With r2SCAN+rVV10, we obtain for K2NaAs2 in C2/c a net magnetic moment μ of 0.20 μB per atom.

With r2SCAN meta-GGA, we obtain for ordered Sr0.5Ca0.5Au2Sn in R-3m a Fermi-level DOS projected onto Sr 4d orbitals (per eV per Sr atom) of 0.45, a Fermi-level DOS projected onto Ca 3d orbitals (per eV per Ca atom) of 0.27, a Fermi-level DOS projected onto Au 5d orbitals (per eV per Au atom) of 0.073, a Fermi-level DOS projected onto Sn 5s orbitals (per eV per Sn atom) of 0.033 and a Fermi-level DOS projected onto Sn 5p orbitals (per eV per Sn atom) of 0.57.

Calculations on YSc2B6 in P6/mmm with r2SCAN meta-GGA yield a bandwidth of hyperbolic dispersion of 0.00 eV and an average imaginary part of the interband relative permittivity (800–2500 nm) of 1.6.

With r2SCAN meta-GGA, we obtain for glassy Ta80Ni20 (remark: a learned potential made the glass; some cells are partly ordered; this method failed its lab check) a thermal conductivity κ at 600 K of 10.4 W m⁻¹ K⁻¹.

Calculations on Ca4AsPO in I4mm with r2SCAN meta-GGA (remark: signs depend on the cell's orientation) yield an ionic Pockels tensor component r13^ion of 1.32 pm/V, an ionic Pockels tensor component r51^ion of 0.12 pm/V and an ionic Pockels tensor component r33^ion of 0.11 pm/V.

With r2SCAN+U, we obtain for LiCrSnCl6 in P-31c an unsigned quadrupole coupling constant (QCC) of Cr of 0.032 MHz, a highest nuclear quadrupole resonance frequency of chromium of 0.018 MHz, an electric field gradient Vzz at Sn of -1.39 ×10²¹ V/m², an EFG asymmetry parameter η at the Sn site of 0.00, an electric field gradient Vzz at Cl of 12.7 ×10²¹ V/m² and an EFG asymmetry parameter η at the Cl site of 0.61.

With r2SCAN+U+rVV10, we obtain for Tl2WOF5 in I4mm an energy above the ground-state hull of 7 meV/atom and a volumetric mass density of 7.41 g/cm^3.

With r2SCAN meta-GGA, we obtain for CaMg3Al8 in P3m1 a ρλ figure of merit along the worst transport axis of 17.9 ×10⁻¹⁶ Ω m².

With r2SCAN with HSE06 band edges, we obtain for a fluorine-for-oxygen substitution (FO) in Sm(IO3)3 in P21/c (Wyckoff position 4e at (0.36, 0.66, 0.05), chemical potentials fixed by the host's decomposition products) a charge-state +1 formation energy (EF at the VB maximum) of -0.71 eV and a charge-state -1 formation energy (EF at the VB maximum) of 4.53 eV.

Calculations on Fm-3m PbSe(100) on Fm-3m SnTe(100) with r2SCAN+rVV10 yield a work of separation of 0.649 J/m^2, a smallest cross-interface atomic separation of 3.03 Å and a dipole-induced potential shift at the interface of -0.211 eV.

Calculations on Zr9O2N4 in P-3c1 with r2SCAN meta-GGA yield an optical reflectivity R at 450 nm of 41 %, an optical reflectivity R at 550 nm of 43 %, an optical reflectivity R at 633 nm of 49 % and an optical reflectivity R at 650 nm of 50 %.

Calculations on 80SnO2·12SiO2·8ZnO glass with r2SCAN+rVV10 (remark: a learned potential made the glass; this method failed its lab check; its conductivities tend to be low) yield a 600 K thermal conductivity by the Allen-Feldman (AF) method of 0.843 W m⁻¹ K⁻¹.

With PET-MAD-S 1.6 (machine-learned potential), we obtain for Ni2CuSn in I4/mmm ((001)-plane biaxial strain: +2%) a lowest zone-center optical phonon frequency (negative if imaginary) of 144.3 cm-1.

With DFT-LDA, we obtain for ScAgSe2 in P-3m1 (under 2 GPa pressure) a computed minimum direct band gap of 0.845 eV.

With r2SCAN+rVV10, we obtain for BaS2F10 in C2/c (remark: without LO-TO splitting) a top zone-centre optical mode of 811 cm-1.

Calculations on TiMnFePt in F-43m with rVV10 yield an elastic stiffness coefficient c12 of 156.0 GPa, an elastic stiffness coefficient c44 of 82.94 GPa, a maximum site-projected spin moment of 3.357 μ_B, a magneto-crystalline anisotropy energy per atom (positive values indicate an easy axis) of 0.000 meV/atom, a magnetocrystalline anisotropy constant K (K > 0 for an easy axis) of 0.000 MJ/m³ and a local orbital moment on the most magnetic species of 0.038 μ_B.

With r2SCAN+rVV10, we obtain for C16H22N4NiO10S2 in P-1 a saturation magnetic polarisation Js of 0.045 T.

With M08-SO, we obtain for CaPb2Te3 in Immm a computed band gap Eg of 3.29 eV.

Calculations on CaCoSi2O6 pyroxene with r2SCAN+U yield a net magnetic moment μ of 0.00 μB per atom.

Calculations on conduction-band electrons in Ge2OF5 in C2/m with r2SCAN with spin–orbit coupling yield a 300 K Seebeck coefficient when doped to 1e+18 carriers per cubic centimeter of -424 μV K⁻¹, a 300 K Seebeck coefficient when doped to 1e+19 carriers per cubic centimeter of -232 μV K⁻¹ and a 300 K Seebeck coefficient when doped to 1e+20 carriers per cubic centimeter of -79 μV K⁻¹.

With SOGGA11, we obtain for SrZn2P2 in I4/mmm a lowest zone-center optical phonon frequency (negative if imaginary) of 69.04 cm-1.

Calculations on Ta2NbS6 in C2/m with r2SCAN+rVV10 yield a bare Drude plasma energy of 2.91 eV, a minimum Drude plasma frequency over polarization directions of 1.07 eV, a lowest plasmon energy of 21.41 eV, a LSPR quality factor −ε′/ε″ (λ = 633 nm) of 0.19, a solar energy absorption of an opaque layer of 57 % and a visible light transmittance of a 10 nm film of 51 %.

With r2SCAN meta-GGA, we obtain for Li4AlIrO6 in C2 an absolute local spin moment on Ir including SOC of 0.73 μ_B and a net spin magnetisation including spin-orbit coupling of 1.73 μB per formula unit.

Calculations on Sr2MnTe2F2 in P-4m2 with r2SCAN meta-GGA yield a second-order elastic constant C11 of 92.2 GPa, a second-order elastic constant C12 of 22.3 GPa, a second-order elastic constant C13 of 35.1 GPa, a second-order elastic constant C33 of 61.4 GPa, a second-order elastic constant C44 of 27.9 GPa and a second-order elastic constant C66 of 20.1 GPa.